Compound; Symmetry; Case; Method; Average outward displacement of the defect's nearest neighbors [Å]; Largest displacement of a host atom [Å]
MoVS3Te; P-6m2; neutral S-on-Te antisite, 36-atom cell; r²SCAN+D3(BJ); -0.056; 0.056